Sr3Ta2O8 in R-3m; MPB, on r²SCAN with the gap of HSE06; short-wavelength limit of anomalous group-velocity dispersion in a waveguide: 593 nm
zinc-blende BeTe, gap: G0W0; MPB, on r²SCAN with the gap of G0W0 from r²SCAN; short-wavelength limit of anomalous group-velocity dispersion in a waveguide: 564 nm